At the r2SCAN, on the structure from HSE06+D3 level, the silver gallium phosphide AgGa₂P₅ in I4̄2m shows an optical relative permittivity at the r²SCAN level of 12.45.